Computed values

[optB86b-vdW] NbSe₂ [No. 12]: average DOS within approximately ±0.4 eV of the Fermi level = 0.548 states/eV per atom